DFT results

compound	space group	case	theory	remark	result
GaAl<sub>2</sub>In<sub>3</sub>N<sub>5</sub>P	Cm	-	GGA-PBEsol	-	average volume per atom 14 Å^3/atom
Ca8Mg2Pd	C2/m	-	r²SCAN	-	shear elastic modulus 10.0 GPa; Young's modulus 26.2 GPa; Poisson's ratio 0.31; density 2.08 g cm⁻³; inverse volume compressibility 23.1 GPa; universal anisotropy 0.81
CsAuS3	C2/c	-	PET-OMat-S (machine-learned potential)	-	wavenumber of the lowest-lying optical phonon at the Brillouin zone centre (negative if imaginary) 15.84 cm-1
Zn<sub>2</sub>RhTa	P4mm	-	r²SCAN	-	C<sub>11</sub> 233 GPa; C<sub>12</sub> 123 GPa; C<sub>13</sub> 132 GPa; C<sub>33</sub> 188 GPa; C<sub>44</sub> 99.1 GPa; C<sub>66</sub> 96.1 GPa
Ag<sub>3</sub>RbTe<sub>2</sub>	P-3m1	+1.6% (0001) biaxial strain, out-of-plane dimension fixed	r²SCAN	-	ε(0) 7
ZrAlSbO<sub>6</sub>	P4<sub>2</sub>nm	electrons in the conduction band	r2SCAN with spin–orbit coupling	-	(S²σ/τ)_max at T = 600 K subject to abs(S) ≥ 100 μV/K 15 ×10¹⁰ W/(m K² s)
Bi<sub>2</sub>Te<sub>3</sub>	C2/m	Pb substitutional on Bi (Pb<sub>Bi</sub>), Wyckoff site 4i, x = 0.23, y = 0, z = 0.69	r2SCAN+rVV10 with HSE06 band edges	-	(+1/-1) CTL above the VBM 0.33 eV; (+1/-1) CTL below the CBM 0.21 eV
MgPd2Cu	Fm-3m	-	r²SCAN	-	real part of the dielectric constant at a wavelength of 633 nm -9.7; ε″(633 nm) 15
ZnTiN2	I-42d	holes	r2SCAN with spin–orbit coupling	-	maximum S²σ/τ at 300 K 19 ×10¹⁰ W/(m K² s); maximum S²σ/τ at 600 K 44 ×10¹⁰ W/(m K² s); maximum S²σ/τ at 900 K 56 ×10¹⁰ W/(m K² s)
IrW<sub>3</sub>Ta<sub>4</sub>	Pmmm	Hf substitutional on Ta (Hf<sub>Ta</sub>) (next to 8 W), doped with 12.5% hafnium	r²SCAN	-	electronic density of states near the Fermi level (within about 0.4 eV) 0.523 states/eV per atom
Al<sub>2</sub>RhHf<sub>6</sub>	P-62m	-	r²SCAN	-	volume-normalized absorption cross section of a small nanosphere in water (400–700 nm) 13 μm²/μm³; volume-normalized absorption cross section of a small nanosphere in water (700–1350 nm) 5.5 μm²/μm³
LiPrO2	P21/c	-	r2SCAN shifted to the HSE06 gap	-	RI at 589 nm (along c) 1.99; index of refraction for 589 nm light polarized perpendicular to the bc-plane 2.01; real part of the refractive index for E ∥ b at 589 nm 2.02
FeCoNiCuSr<sub>2</sub>N<sub>4</sub>	P-1	-	r²SCAN	-	density 4.98 g cm⁻³; energy relative to the most stable decomposition products 121 meV atom⁻¹; E<sub>coh</sub> 4.39 eV per atom
Pt<sub>3</sub>Co<sub>2</sub>	P-3m1	-	r²SCAN	-	magnetic moment 0.0 μB per atom
pyrochlore Hf<sub>2</sub>La<sub>2</sub>O<sub>7</sub>	Fd-3m	-	r²SCAN	-	ΔH<sub>f</sub> -3.8 eV per atom
TaMoSe<sub>4</sub>	P-6m2	-	HSE06+D3(BJ)	-	c<sub>33</sub> 87.63 GPa; c<sub>44</sub> 22.59 GPa; ν<sub>H</sub> 0.227
polar orthorhombic HfO<sub>2</sub>	-	migration of the Br interstitial, q = +1	r²SCAN	this method missed its lab check	migration barrier along [1 0 0] 1.14 eV
Ni<sub>2</sub>BiYO<sub>6</sub>	R3	-	r2SCAN+U	-	C<sub>15</sub> -5.6 GPa
KFeO3	R3	-	M05-2X	-	calculated smallest valence-to-conduction band gap at the same k-point 4.635 eV; maximum local spin moment 3.409 Bohr magnetons
SnGa<sub>2</sub>Te	I-42d	-	r2SCAN+rVV10	-	density 5.43 g cm⁻³; energy relative to the most stable decomposition products 41 meV atom⁻¹; E<sub>coh</sub> 3.18 eV per atom
C<sub>20</sub>H<sub>14</sub>F<sub>4</sub>I<sub>2</sub>N<sub>2</sub>O<sub>4</sub>	P-1	-	r2SCAN+rVV10	-	C<sub>45</sub> 5.2 GPa; C<sub>46</sub> -2.3 GPa; C<sub>56</sub> -0.8 GPa
TmTb<sub>2</sub>Cs<sub>3</sub>S<sub>6</sub>	C2/m	-	r2SCAN+rVV10	4f levels left out	E above hull 4 meV atom⁻¹; density 5.25 g cm⁻³
VLa<sub>2</sub>LiO<sub>6</sub>	P-1	-	r²SCAN	-	magnetic moment 0.0 μB per atom
VNa<sub>2</sub>As<sub>2</sub>	Ibam	-	r²SCAN	-	ΔH<sub>f</sub> -0.6 eV per atom